With PET-OMAD-S (machine-learned potential), we obtain for intermetallic Ag3Al (P-6m2, no. 187) an atomic volume of 16.3 Å3/atom. With SevenNet-l3i5 (machine-learned potential), we obtain for intermetallic Fe6GaSn (P-6m2, no. 187) an atomic volume of 13.1 Å3/atom.